CaThF6 in P321 by hybrid DFT (HSE06) => formation energy from the elements -4.15 eV/atom
ScSbSeTe2 in P21/m, -4.5% biaxial strain in the (001) plane by GW (G₀W₀@PBE) => calculated band gap E_g 1.34 eV